{"compound": "trigonal ordered Mg0.5Zn0.5O", "space_group": "P3m1", "system": "electron transport", "method": "r²SCAN+SOC", "peak relaxation-time-normalized power factor at 300 K [×10¹⁰ W/(m K² s)]": 2.2, "peak relaxation-time-normalized power factor at 600 K [×10¹⁰ W/(m K² s)]": 6.0, "peak relaxation-time-normalized power factor at 900 K [×10¹⁰ W/(m K² s)]": 11}
{"compound": "rhombohedral K4ZnAs2", "space_group": "R-3m", "system": "hole-type charge carriers", "method": "r²SCAN+SOC", "remark": "The undoped crystal's own electrons and holes change the coefficient by 10 μV/K or more up to 10¹⁸ per cm³ at 900 K, and the second set's often at heavier doping and lower temperature too. Those values hang on the gap, and on giving electrons and holes the same relaxation time. r2SCAN usually makes a gap too narrow. HSE06 gives these bands a gap of 1.41 eV", "peak relaxation-time-normalized power factor at 300 K [×10¹⁰ W/(m K² s)]": 16, "peak relaxation-time-normalized power factor at 600 K [×10¹⁰ W/(m K² s)]": 16, "peak relaxation-time-normalized power factor at 900 K [×10¹⁰ W/(m K² s)]": 16}
{"compound": "trigonal CsK2Ho(PO4)2", "space_group": "P-3m1", "system": "hole-type charge carriers", "method": "r²SCAN+SOC", "remark": "The holes are so heavy that they may hop rather than move in bands, which the calculation assumes", "peak relaxation-time-normalized power factor at 300 K [×10¹⁰ W/(m K² s)]": 18, "peak relaxation-time-normalized power factor at 600 K [×10¹⁰ W/(m K² s)]": 21, "peak relaxation-time-normalized power factor at 900 K [×10¹⁰ W/(m K² s)]": 21}
{"compound": "monoclinic Sn2SiS4", "space_group": "P2_1/c", "system": "hole-type charge carriers", "method": "HSE06+SOC", "peak relaxation-time-normalized power factor at 300 K [×10¹⁰ W/(m K² s)]": 13, "peak relaxation-time-normalized power factor at 600 K [×10¹⁰ W/(m K² s)]": 23, "peak relaxation-time-normalized power factor at 900 K [×10¹⁰ W/(m K² s)]": 26}
{"compound": "monoclinic Zn2Sn2Sb3P", "space_group": "C2", "system": "hole-type charge carriers", "method": "HSE06+SOC", "peak relaxation-time-normalized power factor at 300 K [×10¹⁰ W/(m K² s)]": 4.4, "peak relaxation-time-normalized power factor at 600 K [×10¹⁰ W/(m K² s)]": 17, "peak relaxation-time-normalized power factor at 900 K [×10¹⁰ W/(m K² s)]": 36}
{"compound": "orthorhombic CaCuScTe2Se", "space_group": "Cmcm", "system": "hole-type charge carriers", "method": "HSE06+SOC", "maximum power factor divided by relaxation time at 300 K with a Seebeck coefficient magnitude of at least 100 μV/K [×10¹⁰ W/(m K² s)]": 3.8}
{"compound": "orthorhombic CdGeAsP", "space_group": "I2_12_12_1", "system": "electron transport", "method": "HSE06+SOC", "maximum power factor divided by relaxation time at 300 K with a Seebeck coefficient magnitude of at least 100 μV/K [×10¹⁰ W/(m K² s)]": 1.1, "maximum power factor divided by relaxation time at 600 K with a Seebeck coefficient magnitude of at least 100 μV/K [×10¹⁰ W/(m K² s)]": 2.9}
{"compound": "orthorhombic Sr2PbO4", "space_group": "Pbam", "system": "electron transport", "method": "HSE06+SOC", "peak relaxation-time-normalized power factor at 300 K [×10¹⁰ W/(m K² s)]": 2.6, "peak relaxation-time-normalized power factor at 600 K [×10¹⁰ W/(m K² s)]": 7.3, "peak relaxation-time-normalized power factor at 900 K [×10¹⁰ W/(m K² s)]": 13}
{"compound": "layered perovskite Na2La2Ti3O10", "system": "electron transport", "method": "r²SCAN+SOC", "maximum power factor divided by relaxation time at 600 K with a Seebeck coefficient magnitude of at least 100 μV/K [×10¹⁰ W/(m K² s)]": 7.8, "maximum power factor divided by relaxation time at 900 K with a Seebeck coefficient magnitude of at least 100 μV/K [×10¹⁰ W/(m K² s)]": 12}
{"compound": "tetragonal AgCd2AlTe4", "space_group": "I-42m", "system": "hole-type charge carriers", "method": "HSE06+SOC", "peak relaxation-time-normalized power factor at 300 K [×10¹⁰ W/(m K² s)]": 6.4, "peak relaxation-time-normalized power factor at 600 K [×10¹⁰ W/(m K² s)]": 19, "peak relaxation-time-normalized power factor at 900 K [×10¹⁰ W/(m K² s)]": 33}
{"compound": "triclinic Ca2(Se2O5)(SeO3)", "space_group": "P-1", "system": "hole-type charge carriers", "method": "HSE06+SOC", "remark": "The holes are so heavy that they may hop rather than move in bands, which the calculation assumes", "peak relaxation-time-normalized power factor at 300 K [×10¹⁰ W/(m K² s)]": 7.3, "peak relaxation-time-normalized power factor at 900 K [×10¹⁰ W/(m K² s)]": 11}
{"compound": "monoclinic InAl2P3", "space_group": "Cc", "system": "hole-type charge carriers", "method": "r²SCAN+SOC", "peak relaxation-time-normalized power factor at 300 K [×10¹⁰ W/(m K² s)]": 19, "peak relaxation-time-normalized power factor at 600 K [×10¹⁰ W/(m K² s)]": 52, "peak relaxation-time-normalized power factor at 900 K [×10¹⁰ W/(m K² s)]": 82}
{"compound": "akimotoite (MgSiO3)", "space_group": "R-3", "system": "electrons", "method": "r²SCAN+SOC", "peak relaxation-time-normalized power factor at 300 K [×10¹⁰ W/(m K² s)]": 2.7, "peak relaxation-time-normalized power factor at 600 K [×10¹⁰ W/(m K² s)]": 7.4, "peak relaxation-time-normalized power factor at 900 K [×10¹⁰ W/(m K² s)]": 13}
{"compound": "rhombohedral YBiO3", "space_group": "R3c", "system": "electron transport", "method": "r²SCAN+SOC", "peak relaxation-time-normalized power factor at 300 K [×10¹⁰ W/(m K² s)]": 11, "peak relaxation-time-normalized power factor at 600 K [×10¹⁰ W/(m K² s)]": 24, "peak relaxation-time-normalized power factor at 900 K [×10¹⁰ W/(m K² s)]": 32}
{"compound": "monoclinic Bi2WO4(TeO3)2", "space_group": "C2/c", "system": "electron transport", "method": "r²SCAN+SOC", "peak relaxation-time-normalized power factor at 300 K [×10¹⁰ W/(m K² s)]": 8.5, "peak relaxation-time-normalized power factor at 600 K [×10¹⁰ W/(m K² s)]": 12, "peak relaxation-time-normalized power factor at 900 K [×10¹⁰ W/(m K² s)]": 12}
{"compound": "monoclinic La2O2(SO4)", "space_group": "C2/c", "system": "electron transport", "method": "r²SCAN+SOC", "maximum power factor divided by relaxation time at 300 K with a Seebeck coefficient magnitude of at least 100 μV/K [×10¹⁰ W/(m K² s)]": 5.7}